PBEsol run on La2ZnAg7 in Amm2, #38 finished: cell volume (Z = 2) = 430.1 Å³
PBE run on TiO2 in Pnma finished: volume of the conventional unit cell (Z = 4) = 204.6 Å³
PBEsol run on Ag2CdSnTe4 in I-42m, #121 finished: unit cell volume (Z = 2) = 525.1 Å³
r2SCAN run on Hg6S2Te3Se in P1 finished: unit cell volume = 373.3 Å³, number of formula units Z = 1
Stillinger-Weber (force field) run on Cd3SeTe2 in Imm2, #44 finished: volume of the conventional unit cell (12 atoms) = 381.1 Å³
HSE06 run on K3SH in Pm-3m, #221 finished: cell volume V = 130.1 Å³, number of formula units Z = 1
PET-MAD-S 1.6 (machine-learned potential) run on SiGeO4 in I4_1md, #109 finished: cell volume (24 atoms) = 205.3 Å³
r2SCAN run on Cs2NaBiCl6 in Fm-3m finished: unit cell volume (Z = 4) = 1287 Å³, volume per atom = 32.17 Å³